Computed values

According to r2SCAN meta-GGA, SrBiF5 (space group C2/c) has a shortest Bi–F distance of 2.34 Å and a shortest Sr–F distance of 2.54 Å.